Simulation summary

Pb₂CdTe₃ in #164 | PBEsol | volume of the unit cell (Z = 1) 187.2 Å³
La4SnP in P4/mmm | PET-MAD-S 1.6 (machine-learned potential) | unit-cell volume (6 atoms) 196.3 Å³ | volume per atom 32.72 Å³
full-Heusler MnRu₂Sb | HSE06 | unit-cell volume 238.3 Å³ | number of formula units Z 4
SrCo₇O₉ in #123 | PBE+U | unit cell volume 180.0 Å³ | number of formula units Z 1
Y₂FeGe₂ in #12 | r2SCAN | volume of the conventional unit cell 407.8 Å³ | number of atoms in the cell 20 | volume per atom 20.39 Å³
Ca₄CdSn₂ in #166 | r2SCAN | cell volume (hexagonal axes, 21 atoms) 660.8 Å³
InGa₂As₃ in #156 | PET-OMat-S (machine-learned potential) | unit cell volume (Z = 2) 309.2 Å³
In₄GaAlAs₆ in #156 | optB88-vdW | unit cell volume 335.3 Å³ | number of atoms in the cell 12
K₂BaPu₂O₇ in #139 | r²SCAN+U | cell volume (24 atoms) 413.0 Å³
LiCuHgSnS₄ in #82 | MACE-MPA-0 (machine-learned potential) | cell volume 363.4 Å³ | number of atoms in the cell 16
LaY₂NbO₇ in #63 | PBEsol | unit cell volume 587.8 Å³ | number of atoms in the cell 44
Cs2SnIClBr2 in Pm | HSE06 | cell volume 342.0 Å³ | number of formula units Z 1
LiVS₃ in #8 | r²SCAN+D3(BJ)-ATM | conventional cell volume 217.2 Å³ | number of formula units Z 2
MgInCl₃ in #221 | SevenNet-0 (machine-learned potential) | conventional cell volume (5 atoms) 125.4 Å³
Fe7CoPtNi5 in P4mm | EAM (force field) | unit-cell volume (Z = 1) 161.6 Å³
MgCuPCl in #119 | PBE | volume of the conventional unit cell 300.8 Å³ | number of formula units Z 4 | volume per atom 18.80 Å³